Calculated properties

Task: estimate the DFT (r2SCAN) result for GeO₅Sn₃ in P2₁.
Answer: density-of-states mass of conduction electrons 1.4 m0, electron effective density of states (Nc) at 300 K 4.2e+19 cm⁻³, energy separation to the next conduction band 0.18 eV, effective hole mass 0.90 m0, hole DOS effective mass 0.89 m0 and effective density of states at the valence band edge at 300 K 2.1e+19 cm⁻³

Task: estimate the r2SCAN+rVV10 result for MgSe₂Zn in Cm.
Answer: band gap pressure coefficient 72.6 meV/GPa, calculated band gap volume deformation potential -4.25 eV, calculated direct-gap volume deformation potential aV -4.25 eV and inverse volume compressibility 58.6 GPa

Task: estimate the DFT (r2SCAN) result for B₁₀Gd₃Ni₁₉ in C2/m.
Answer: spontaneous magnetization 0.76 T and spin polarization P at the Fermi energy 3 %

Task: estimate the hybrid DFT (HSE06) result for GeSbZr in P4/nmm ([001] axis strained by +2%, remaining dimensions unchanged).
Answer: lowest zone-center optical phonon frequency (negative if imaginary) 97.02 1/cm

Q: What does hybrid DFT (HSE06) give for Cl₅OTl₂W in I4mm?
A: The calculated electronic band gap is 2.48 eV.

Q: What does DFT (r2SCAN) give for KCuC2 in P42/mmc?
A: The mean atoms-in-molecules (AIM) charge on K is 0.85 e, the mean atoms-in-molecules (AIM) charge on Cu is 0.41 e and the mean atoms-in-molecules (AIM) charge on C is -0.63 e.

Task: estimate the r2SCAN with HSE06 band edges result for a B-site vacancy (V_B) in B₄Ba₂Se₁₃ in P2₁/c (Wyckoff 4e, x = 0.48, y = 0.73, z = 0.4) (remark: further charges may be stable).
Answer: zero-phonon transition energy for electron capture by the q = 0 defect 1.19 eV, E_rel (e⁻ capture at q = 0) 0.76 eV, ⟨ħω⟩ (e⁻ capture, initial q = 0) 17 meV and classical energy barrier to non-radiative electron capture by the defect in charge state 0 0.06 eV

Task: estimate the r2SCAN+rVV10 result for amorphous Si₁₀B₅₂N₂₁H₁₇ (at.%, 1.729 g/cc) (remark: a learned potential made the glass; this method failed its lab check; its conductivities tend to be low).
Answer: vibrational thermal conductivity at 600 K in the Allen–Feldman model 0.973 W/mK